HSE06 predicts that Y₄Ag₄SeS₃Te₄ (Pm) has a mixing enthalpy with respect to R-3m YAgSeTe and R-3m YAgSTe of 3.625 meV per atom.